Formula & Space group & Functional & Result \\
\hline
NbC & P6̄m2 & CHGNet 0.3.0 (machine-learned potential) & volume of the conventional unit cell (Z = 1) 23.71 Å³ \\
LaSi₂TaO₈ & I4̄m2 & PBE & volume of the conventional unit cell (24 atoms) 291.9 Å³; volume per atom 12.16 Å³ \\